First-principles data

Formula & Symmetry & Theory & Gravimetric heat capacity at constant volume (298 K) [J/(g K)] \\
\hline
Y2NiB4O10 & P21/c & r²SCAN+U & 0.563 \\
SrThP$_{2}$S$_{8}$ & P4$_{2}$/mbc & r²SCAN+rVV10 & 0.404 \\
BaCaSn & Pnma & DFT (r2SCAN) & 0.247 \\
Cu$_{3}$VTeS$_{3}$ & R3m & DFT (r2SCAN) & 0.386 \\
Ba$_{3}$Te$_{2}$Se & P$\bar{3}$m1 & r²SCAN+rVV10 & 0.197 \\
Ba2ZnAs2 & Cmc21 & r²SCAN+rVV10 & 0.247 \\
Sr$_{2}$Ca$_{2}$SbAsO & I4mm & r²SCAN+rVV10 & 0.349 \\
Mg$_{2}$SnSiP$_{4}$ & I$\bar{4}$ & DFT (r2SCAN) & 0.536 \\
LuY$_{7}$O$_{12}$ & I2$_{1}$2$_{1}$2$_{1}$ & DFT (r2SCAN) & 0.407 \\
La$_{3}$WO$_{6}$(BO$_{3}$) & P6$_{3}$ & DFT (r2SCAN) & 0.343 \\
KVO3 & Pbcm & DFT (r2SCAN) & 0.691 \\
Ag2F5 & C2/m & DFT (r2SCAN) & 0.488 \\
CuTiO3 & P-1 & DFT (r2SCAN) & 0.594 \\
CaNi$_{3}$(CO$_{3}$)$_{4}$ & R32 & r²SCAN+U & 0.674 \\
Tl$_{3}$BS$_{3}$ & P2$_{1}$/m & DFT (r2SCAN) & 0.215 \\
rock-salt BaO & Fm-3m & DFT (r2SCAN) & 0.306 \\
Y2MgTe4 & Fd-3m & r²SCAN+rVV10 & 0.236 \\
MgBr$_{2}$ & P$\bar{3}$m1 & r²SCAN+rVV10 & 0.386 \\
BaY$_{2}$MgO$_{5}$ & Immm & DFT (r2SCAN) & 0.438 \\